{"formula": "Sn2Te3", "sg": "R-3m", "xc": "r2SCANh", "volume of the conventional unit cell (hexagonal axes) [Å³]": 488.7, "number of formula units Z": 3}
{"formula": "ordered Sr0.5Ca0.5AuAl", "sg": "P-3m1", "xc": "HSE06", "conventional cell volume (6 atoms) [Å³]": 143.5}
{"formula": "CaRu4P3", "sg": "P4/mmm", "xc": "r2SCAN", "volume of the conventional unit cell (8 atoms) [Å³]": 123.0}
{"formula": "RbLi2Sb", "sg": "Amm2", "xc": "r2SCAN", "conventional cell volume (8 atoms) [Å³]": 248.8, "volume per atom [Å³]": 31.10}
{"formula": "Ir2Hg2O7", "sg": "Fd-3m", "xc": "PBE", "unit cell volume (Z = 8) [Å³]": 1097}
{"formula": "TbFe6Ga6", "sg": "Immm", "xc": "r2SCAN", "cell volume V (26 atoms) [Å³]": 369.7}
{"formula": "SrSnS3", "sg": "Pnma", "xc": "r2SCAN", "conventional cell volume [Å³]": 459.4, "number of atoms in the cell": 20}
{"formula": "Ba5ZnCd5", "sg": "Amm2", "xc": "r2SCAN", "cell volume V [Å³]": 781.5, "number of atoms in the cell": 22, "volume per atom [Å³]": 35.52}